{"compound": "ZnSnS", "space_group": "P3m1", "method": "DFT (LDA)", "volume of the conventional unit cell [Å³]": 57.98, "number of formula units Z": 1}
{"compound": "Sm4N", "space_group": "Pm-3m", "method": "DFT-r2SCAN", "volume of the conventional unit cell (5 atoms) [Å³]": 131.5}
{"compound": "Fe9CoAl4", "space_group": "R-3m", "method": "DFT-r2SCAN", "volume of the conventional unit cell (hexagonal axes, 42 atoms) [Å³]": 508.6}
{"compound": "Ni2In-type CaF2", "space_group": "P6_3/mmc", "method": "DFT-PBEsol", "volume of the conventional unit cell [Å³]": 71.97, "number of formula units Z": 2, "volume per atom [Å³]": 11.99}
{"compound": "ZrWSi2", "space_group": "P-6m2", "method": "DFT-PBE", "volume of the conventional unit cell [Å³]": 69.98, "number of formula units Z": 1}
{"compound": "Ca4MgCdP4", "space_group": "Cm", "method": "DFT-HSE06", "volume of the conventional unit cell (20 atoms) [Å³]": 474.6}
{"compound": "RbTe", "space_group": "Pbam", "method": "DFT-r2SCAN", "volume of the conventional unit cell (8 atoms) [Å³]": 322.2}
{"compound": "Ba2GdInTe5", "space_group": "Cmc21", "method": "r2SCAN0", "volume of the conventional unit cell (Z = 4) [Å³]": 1340, "volume per atom [Å³]": 37.21}
{"compound": "Ba4Sr6PdPt", "space_group": "C2/m", "method": "DFT-HSE06", "volume of the conventional unit cell (Z = 2) [Å³]": 1241}
{"compound": "Ga6N3P2As", "space_group": "P3m1", "method": "MACE-MPA-0 (machine-learned potential)", "volume of the conventional unit cell (12 atoms) [Å³]": 198.0}
{"compound": "Hf3GeN2", "space_group": "P6_3/mmc", "method": "DFT-r2SCAN", "volume of the conventional unit cell [Å³]": 166.7, "number of formula units Z": 2}
{"compound": "Pd2InAl", "space_group": "P6_3/mmc", "method": "DFT-PBEsol", "volume of the conventional unit cell [Å³]": 132.8, "number of formula units Z": 2}
{"compound": "Al2Cu", "space_group": "Immm", "method": "PET-OMat-S (machine-learned potential)", "volume of the conventional unit cell (Z = 2) [Å³]": 87.42}
{"compound": "Sc3CuAl2", "space_group": "P4/mmm", "method": "DFT-r2SCAN", "volume of the conventional unit cell [Å³]": 111.5, "number of formula units Z": 1}
{"compound": "Ca3Y2Sb4", "space_group": "P4_12_12", "method": "DFT-r2SCAN", "volume of the conventional unit cell [Å³]": 1077, "number of formula units Z": 4, "volume per atom [Å³]": 29.93}
{"compound": "WZr2TaSi4", "space_group": "Pmmm", "method": "DFT-PBE", "volume of the conventional unit cell (Z = 1) [Å³]": 132.6}